zinc-blende ZnS [F-43m], +1.6% biaxial strain in the (001) plane
functional: HSE06@PBE
calculated band gap: 3.27 eV
experiment: unstrained ZnS (β, zincblende, F-43m): band gap = 3.84 eV

YGaN₂ [P-4m2], +1.5% (110) biaxial strain
functional: HSE06@PBE
calculated band gap: 1.59 eV

NbSe₂Cl₂ [C2/m]
functional: HSE06
calculated band gap: 1.51 eV

MoSeTe [P3m1], 2D slab, 2-layer
functional: HSE06@PBE
calculated band gap: 1.16 eV

zinc-blende ZnSe [F-43m]
functional: HSE06@PBE
calculated band gap: 2.39 eV
experiment: band gap = 2.7 eV (zincblende, 298 K)

Li₂PtI₆ [R-3]
functional: HSE06
calculated band gap: 1.77 eV

Ag5Hg4P8Cl5 [C2/m]
functional: HSE06
calculated band gap: 1.95 eV

Y₂CF₂ [P-3m1]
functional: HSE06
calculated band gap: 1.95 eV